{"compound": "MgZn3S3Te", "space_group": "P3m1", "method": "MACE-MPA-0 (machine-learned potential)", "cell volume V [Å³]": 185.1, "number of formula units Z": 1}
{"compound": "KMn3CuAs3", "space_group": "P4/nmm", "method": "r2SCAN", "cell volume V [Å³]": 329.9, "number of formula units Z": 2}
{"compound": "RbGaP", "space_group": "C2/m", "method": "r2SCAN", "cell volume V [Å³]": 306.7, "number of formula units Z": 4}
{"compound": "La2Sc2O", "space_group": "P4/mmm", "method": "r2SCAN", "cell volume V [Å³]": 120.8, "number of atoms in the cell": 5}
{"compound": "zinc-blende HgSe", "space_group": "F-43m", "method": "PET-OMAD-S (machine-learned potential)", "cell volume V (Z = 4) [Å³]": 230.7}
{"compound": "NaTaF6", "space_group": "Fm-3m", "method": "PET-MAD-S 1.6 (machine-learned potential)", "cell volume V [Å³]": 578.8, "number of atoms in the cell": 32}
{"compound": "L21 NdAg2In", "method": "r2SCAN", "cell volume V (Z = 4) [Å³]": 355.8}
{"compound": "Ir2Cu3Al5", "space_group": "C2/m", "method": "MACE-MPA-0 (machine-learned potential)", "cell volume V (Z = 2) [Å³]": 293.4}
{"compound": "YAgSe2", "space_group": "P3m1", "method": "HSE06", "cell volume V [Å³]": 106.3, "number of atoms in the cell": 4, "volume per atom [Å³]": 26.57}
{"compound": "Y2Cu3Zn", "space_group": "Fmmm", "method": "r2SCAN", "cell volume V [Å³]": 898.1, "number of formula units Z": 8}
{"compound": "spinel MnGa2O4", "method": "PBEsol", "cell volume V [Å³]": 600.0, "number of atoms in the cell": 56}
{"compound": "LiEuSb", "space_group": "Pnma", "method": "r2SCAN", "cell volume V [Å³]": 313.0, "number of atoms in the cell": 12}